AlN (space group #136)
functional: vdW-DF-cx
shear modulus (Hill average): 89.76 GPa
Young's modulus (Hill average): 230.7 GPa
elastic constant C11: 237.0 GPa
elastic constant C12: 142.1 GPa
elastic constant C13: 122.7 GPa
elastic constant C33: 385.2 GPa
lab value: AlN (P63mc): shear modulus = 131 GPa (ceramic, average over several tests, plate impact tests); AlN (hexagonal, P63mc): Young's modulus = 330 GPa

SrCu₂Te₂ (space group #164)
functional: r2SCAN+rVV10
hole mass (in the ab plane): 0.31 m_e
hole mass (along c): 0.82 m_e

YMgPtCu (space group #216)
functional: r2SCAN
unscreened plasma energy of free electrons: 6.20 eV
lowest plasmon: 12.84 eV
plasmonic quality −ε1/ε2 at 633 nm: 1.2
sunlight absorbed by an opaque piece: 30 %
daylight through a 10 nm film: 51 %
mean interband ε2 from 800 to 2500 nm: 28

α-SrAl₂O₄, Oᵢ defect
functional: r2SCAN with HSE06 band edges
zero phonon line (hole capture at charge -2): 3.03 eV
relaxation energy (hole capture at charge -2): 1.42 eV
mean phonon energy (hole capture at charge -2): 44 meV
lower bound on the Huang Rhys factor (hole capture at charge -2): 32.4
classical barrier to nonradiative capture (hole capture at charge -2): 0.46 eV
emission peak if radiative (hole capture at charge -2): 1.61 eV

P21/c Bi2O3(10-1) on I-42d CaGeN2(001)
functional: r2SCAN+rVV10 with HSE06 band edges
valence offset (film less substrate): -0.934 eV
conduction offset (film less substrate): -1.88 eV

Ba₃Bi(BO₃)₃ (space group #148)
functional: r2SCAN
bulk over shear modulus: 2.14
longitudinal sound speed: 4.64 km/s
transverse sound speed: 2.49 km/s
mean sound speed: 2.78 km/s
Debye temperature: 338 K
minimum lattice thermal conductivity: 0.89 W/(m K)

Hf₂Cu₂GeSiSb₂ (space group #115)
functional: PBEsol
lowest optical phonon at the zone centre (negative if imaginary): 61.99 cm⁻¹

Na₃Mn₂BiO₆ (space group #12), at a pressure of 5 GPa
functional: PBEsol+U
net magnetic moment: 0.00 μB/atom

CsCl-type IrAl
functional: HSE06
remark: doubtful
mean Fermi velocity: 6.276 10⁵ m/s

Li3AgBr4 (space group I-42m)
functional: r2SCAN
lowest optical phonon at the zone centre (negative if imaginary): 41.08 cm⁻¹
mean electronic relative permittivity: 2.951
long-wavelength refractive index (mean over directions): 1.718
birefringence (extraordinary less ordinary index): -0.005

Sr₂Mg₄Ge₃Si (space group #115)
functional: r2SCAN
states at the Fermi level: 0.24 per eV per atom

LiSrSb₂ (space group #129)
functional: r2SCAN+rVV10
net magnetic moment: 0.00 μB/atom

Sr₂GaNbO₆ (space group #87), Pr_Sr defect
functional: r2SCAN with HSE06 band edges
remark: further charges may be stable
unpaired electrons outside 4f shells (charge +1): 0.00
unpaired electrons outside 4f shells (charge 0): 1

Sr₈P₅F (space group #82)
functional: r2SCAN with spin–orbit coupling
undoped Seebeck coefficient (900 K): -357 μV/K

MgHfZr2 (space group R3m)
functional: r2SCAN
absorption of a small sphere in water (400 to 700 nm): 18 μm²/μm³
absorption of a small sphere in water (700 to 1350 nm): 4.6 μm²/μm³

Mg₂AsN₃ (space group #36), p-type conduction
functional: HSE06 with spin–orbit coupling
Seebeck coefficient at 900 K (doping 1e+18 per cm³): 798 μV/K
Seebeck coefficient at 900 K (doping 1e+19 per cm³): 600 μV/K
Seebeck coefficient at 900 K (doping 1e+20 per cm³): 402 μV/K
Seebeck coefficient at 900 K (doping 1e+21 per cm³): 212 μV/K